Computed values

ErPd₂Ge [Pnma]; r2SCAN; cell volume V (Z = 4): 285.4 Å³
Be₂YN₂Cl [P-6m2]; PET-MAD-S 1.6+D3(BJ) (machine-learned potential); unit-cell volume (6 atoms): 69.70 Å³
TaNbWMo [P4₂22]; r2SCAN; unit cell volume: 267.6 Å³; number of atoms in the cell: 16
FeVO2(OH)2 [Fdd2]; HSE06; volume of the conventional unit cell: 524.8 Å³; number of atoms in the cell: 64